{"formula": "Y4GeTe4", "sg": "C2/m", "case": "Te vacancy, site 4i at 0.4 0 0.6, in the growth that favours it most", "xc": "r²SCAN+rVV10 with HSE06 band edges", "remark": "further charges may be stable", "E_f(q = +2, E_F = E_VBM) [eV]": 1.56, "E_f(q = +1, E_F = E_VBM) [eV]": 1.71, "E_f(q = 0, E_F = E_VBM) [eV]": 1.87}
{"formula": "trigonal BeS", "sg": "P-3m1, trigonal", "case": "-1% biaxial strain in the (0001) plane", "xc": "rVV10", "remark": "without LO-TO splitting", "highest optical phonon frequency at Γ [cm^-1]": 596}
{"formula": "KYSiS4", "sg": "P21", "case": "at 300 K", "xc": "DFT-r2SCAN", "frequency at 50% cumulative lattice thermal conductivity [cm^-1]": 39, "frequency at 90% cumulative lattice thermal conductivity [cm^-1]": 155}
{"formula": "monoclinic C7H13IO5", "sg": "C2, monoclinic", "xc": "r²SCAN+rVV10", "formation energy [eV per atom]": -0.44}
{"formula": "BaSr3O8", "sg": "Fmmm", "case": "-3% uniaxial strain along [001]", "xc": "vdW-DF", "V/N [Å³/atom]": 16.6}
{"formula": "cubic MgRhCuSn", "sg": "F-43m, cubic", "case": "In substitutional on Sn, 25% In", "xc": "rev-vdW-DF2", "remark": "doubtful", "near-Fermi-level density of states (DOS, window half-width ≈ 0.4 eV) [states/eV per atom]": 0.452}
{"formula": "Mo2RuAl4B2", "sg": "I-4m2", "xc": "DFT-r2SCAN", "formation energy [eV per atom]": -0.57}
{"formula": "monoclinic FeUBr6", "sg": "C2/m, monoclinic", "xc": "r²SCAN+U+rVV10", "conduction-band effective mass [m0]": 11.00}
{"formula": "monoclinic BaSb2S4", "sg": "Cc, monoclinic", "xc": "r²SCAN+rVV10", "inverse volume compressibility [GPa]": 20.1}
{"formula": "a-Sr2Y2O5 gate dielectric on 4H-SiC", "xc": "r²SCAN with hybrid band edges", "remark": "a learned potential made the glass; this method failed a lab check: barrier for electrons", "conduction-edge offset (Sr2Y2O5 relative to 4H-SiC) [eV]": -0.143}
{"formula": "Sc4Ni2PdCu", "sg": "R-3m", "xc": "DFT-r2SCAN", "intensity reflection coefficient at 450 nm [%]": 33, "intensity reflection coefficient at 550 nm [%]": 40, "intensity reflection coefficient at 633 nm [%]": 42, "intensity reflection coefficient at 650 nm [%]": 46}
{"formula": "β-GaS", "sg": "P63/mmc", "xc": "DFT-r2SCAN", "magnetization M [μB per atom]": 0.00}